Simulation summary

r2SCAN+rVV10 predicts that Li<sub>4</sub>Bi<sub>3</sub>SbSe<sub>8</sub> (R-3m) has a calculated E<sub>gap</sub> of 1.61 eV.